When orthorhombic Fe$_3$Pd$_{13}$ (Amm2, no. 38) is calculated with DFT-r2SCAN, the unit-cell volume is 465.9 Å³ and the number of formula units Z is 2.
We ran DFT-PBEsol on orthorhombic Mg$_2$AgF$_5$ (Cmcm, no. 63) and found that its unit-cell volume is 399.1 Å³, its number of atoms in the cell is 32 and its volume per atom is 12.47 Å³.